Simulation summary

Crystal; Space group; Functional; Result
K2AlInTe4; I-42m; SevenNet-0 (machine-learned potential); "cell volume 564.8 Å³; number of atoms in the cell 16"
SiGeS4; P2_1; SevenNet-l3i5+D3(BJ) (machine-learned potential); "cell volume 272.5 Å³; number of formula units Z 2; volume per atom 22.70 Å³"
Ca2BiSbO6; C2/m; LAK; "cell volume 284.0 Å³; number of formula units Z 2; volume per atom 14.20 Å³"
MnFe2NiAl2; Amm2; PBEsol; "cell volume 136.2 Å³; number of formula units Z 2; volume per atom 11.35 Å³"